| formula | symmetry | case | functional | harmonic heat capacity at 298 K by r2SCAN [J/(mol K)] |
|---|---|---|---|---|
| WSn4O11 | P-1, triclinic | - | r2SCAN, harmonic, at constant volume | 291 |
| Ni5Zr | P6/mmm, hexagonal | - | r2SCAN, harmonic, at constant volume | 137.4 |
| CoHf6Sb2 | P-62m, hexagonal | element: Co | r2SCAN, harmonic, at constant volume | 216.9 |
| Ca7Ge2S6 | R-3m, rhombohedral | - | r2SCAN+rVV10, harmonic, at constant volume | 345 |
| Mg2CaH6 | P-31m, trigonal | - | r2SCAN, harmonic, at constant volume | 107.1 |
| GaHf2C | P6_3/mmc, hexagonal | element: Ga | r2SCAN, harmonic, at constant volume | 85.2 |
| Be2CdSe3 | Fdd2, orthorhombic | - | r2SCAN, harmonic, at constant volume | 129.6 |
| L12 trinickel silicide (Ni3Si) | - | - | r2SCAN, harmonic, at constant volume | 89.2 |
| IrFe | Pm-3m, cubic | - | r2SCAN, harmonic, at constant volume | 46.6 |
| AlPd2MgLa | P4/nmm, tetragonal | - | r2SCAN, harmonic, at constant volume | 117.5 |
| NiPrC2 | Amm2, orthorhombic | element: Ni | r2SCAN, harmonic, at constant volume | 76.8 |
| Au4Ta | I4/mmm, tetragonal | - | r2SCAN, harmonic, at constant volume | 122.0 |
| antiperovskite InTi3C | - | - | r2SCAN, harmonic, at constant volume | 104.5 |
| Pd3Co2Fe | P4/mmm, tetragonal | - | r2SCAN, harmonic, at constant volume | 140.4 |
| InZn3Y4 | R-3m, rhombohedral | - | r2SCAN, harmonic, at constant volume | 194.4 |
| gallium vanadate (GaVO4) | Cmcm, orthorhombic | element: Ga | r2SCAN, harmonic, at constant volume | 106.8 |